Computed values

Formula	Space group	Method	DOS within ~0.4 eV of EF [states/eV per atom]
CoAuAg4Sn6	P-3m1	DFT-LDA	0.473